Simulation summary

compound	symmetry	system	method	remark	result
MgScCu4	F-43m	on the lattice of MgYCu4	HISS	-	calculated band gap 0.00 eV
Ca₃PdZn₃	C2/m, monoclinic	-	r2SCAN	-	mean Bader basin volume (Ca) 16.1 Å³; mean Bader basin volume (Pd) 28.3 Å³; mean Bader basin volume (Zn) 29.5 Å³
AuNb₂Pt	I4/mmm, tetragonal	-	r2SCAN	-	states at the Fermi level 0.60 per eV per atom
Al₃PtTi₂	Imma, orthorhombic	neutral interstitial O, vs. pure elements, 24 atoms/cell	r2SCAN	-	defect formation energy -2.52 eV
Cd₂Pb₃S₃Te₂	R3m, rhombohedral	ε_[1-100] = +1.5%, uniaxial	PET-MAD-S 1.6 (machine-learned potential)	-	energy relative to the unstrained cell 0.634 meV/atom; uniaxial stress, positive in tension 0.487 GPa
CeS₇Sr₃	Imm2, orthorhombic	-	r2SCAN + SOC	-	valence spin splitting 8 meV; conduction spin splitting 110 meV
hcp ruthenium	-	[1-100] axis strained by +2%, remaining dimensions unchanged	r2SCAN	doubtful: the k-mesh, or the interpolation on it, may be too coarse	lowest optical phonon at the zone centre (negative if imaginary) 190.8 cm⁻¹
BaFeLi₃N₃	R-3, rhombohedral	-	r2SCAN shifted to the HSE06 gap	-	refractive index at long wavelengths 2.42; electronic permittivity 5.83; refractive index at 589 nm 2.64; birefringence at long wavelengths 0.338; birefringence at 589 nm 0.411; onset of direct absorption at 1 per μm 2.48 eV
AlInTe₃	Cc, monoclinic	Te interstitial	r2SCAN+rVV10 with HSE06 band edges	-	transition level above valence band (+2/+1) 0.11 eV; transition level below conduction band (+2/+1) 1.49 eV; transition level above valence band (+1/0) 0.23 eV; transition level below conduction band (+1/0) 1.38 eV; transition level above valence band (0/-2) 1.55 eV; transition level below conduction band (0/-2) 0.06 eV
AsNi₃S	-	(010) slab, roughly 13 angstroms thick, using the ordered phase's crystallographic axes, outermost sulfur atoms replaced by tellurium	HSE06	-	calculated band gap 0.00 eV
BaCoF₆Sr	P-31c, trigonal	-	r2SCAN+U	-	bulk modulus 54 GPa
As₂Ge₂Se₅	P-3m1, trigonal	-	r2SCAN + SOC	The undoped crystal's own electrons and holes change the coefficient by 10 μV/K or more up to 10¹⁹ per cm³ at 600 K and up to 10¹⁹ at 900 K, and the second set's often at heavier doping and lower temperature too. Those values hang on the gap, and on giving electrons and holes the same relaxation time. r2SCAN usually makes a gap too narrow. HSE06 gives these bands a gap of 0.70 eV	undoped Seebeck coefficient (a, 300 K) -127 μV/K; undoped Seebeck coefficient (a, 600 K) -50 μV/K; undoped Seebeck coefficient (a, 900 K) -46 μV/K; undoped Seebeck coefficient (c, 300 K) 320 μV/K; undoped Seebeck coefficient (c, 600 K) 360 μV/K; undoped Seebeck coefficient (c, 900 K) 230 μV/K